Formula & Symmetry & Theory & Result \\
\hline
LaCuAuGe2 & I-4m2 & r²SCAN+rVV10 & unit cell volume (10 atoms) 193.6 Å³ \\
Mg$_2$Zn$_3$S$_4$Te & R3m & PBEsol & unit cell volume (hexagonal axes) 666.4 Å³; number of atoms in the cell 30; volume per atom 22.21 Å³ \\
BaCaZn$_2$Cd$_2$ & P-3m1 & BEEF-vdW & unit cell volume 173.9 Å³; number of formula units Z 1; volume per atom 28.99 Å³ \\
Ba3ZrAl2O9 & P-3m1 & HSE06 & unit cell volume (15 atoms) 192.2 Å³ \\